Simulation summary

When amorphous Sb34Ge29Te37 is calculated with r2SCAN with HSE06's shift (remark: a learned potential made the glass; this method failed a lab check: Tauc gap, between like materials), the calculated optical band gap Eg from the Tauc plot is 0.341 eV.

We ran r2SCAN with HSE06's shift on Si36.5Al2.9Ca2.5O13.9N44.1 glass (remark: a learned potential made the glass) and found that its calculated optical band gap Eg from the Tauc plot is 4.738 eV and its index of refraction (n) for 633 nm light is 1.923.

We ran r2SCAN with HSE06's shift on amorphous Zr59Hf31Nb10 oxide (remark: a learned potential made the glass) and found that its calculated optical band gap Eg from the Tauc plot is 4.487 eV and its index of refraction (n) for 633 nm light is 2.190.

When Al25.8Si13.7B3.4O28.5N28.5 glass is calculated with r2SCAN with HSE06's shift (remark: a learned potential made the glass), the calculated optical band gap Eg from the Tauc plot is 4.734 eV and the index of refraction (n) for 633 nm light is 1.836.

We ran r2SCAN with HSE06's shift on Hf26.2La12.9O39N21.9 glass (remark: a learned potential made the glass) and found that its calculated optical band gap Eg from the Tauc plot is 3.411 eV and its index of refraction (n) for 633 nm light is 2.336.

We ran r2SCAN with HSE06's shift on Ta16.7Ga6Ge5.4Zr3.5O68.5 glass (remark: a learned potential made the glass) and found that its calculated optical band gap Eg from the Tauc plot is 4.84 eV and its index of refraction (n) for 633 nm light is 1.989.

We ran r2SCAN with HSE06's shift on amorphous La71Ti15Y14 oxide (remark: a learned potential made the glass) and found that its calculated optical band gap Eg from the Tauc plot is 4.731 eV and its index of refraction (n) for 633 nm light is 2.070.

When Al28.9Y14.2O40.9N15.9 glass is calculated with r2SCAN with HSE06's shift (remark: a learned potential made the glass), the calculated optical band gap Eg from the Tauc plot is 4.225 eV and the index of refraction (n) for 633 nm light is 1.935.

When Si21.4Mg15.5Y1.9O61.2 glass is calculated with r2SCAN with HSE06's shift (remark: a learned potential made the glass), the calculated optical band gap Eg from the Tauc plot is 6.103 eV and the index of refraction (n) for 633 nm light is 1.602.

We ran r2SCAN with HSE06's shift on germanium-arsenic-antimony-tellurium glass (10 at.% Ge, 22 at.% As, 10 at.% Sb and 58 at.% Te) (remark: a learned potential made the glass; this method failed a lab check: Tauc gap, between like materials) and found that its calculated optical band gap Eg from the Tauc plot is 0.668 eV.

We ran r2SCAN with HSE06's shift on amorphous Ge20Sb5S50Te25 (remark: a learned potential made the glass; this method failed a lab check: Tauc gap, between like materials) and found that its calculated optical band gap Eg from the Tauc plot is 1.33 eV.

When Al23.4La13.3Ta2.3O60.9 glass is calculated with r2SCAN with HSE06's shift (remark: a learned potential made the glass), the calculated optical band gap Eg from the Tauc plot is 5.717 eV and the index of refraction (n) for 633 nm light is 1.847.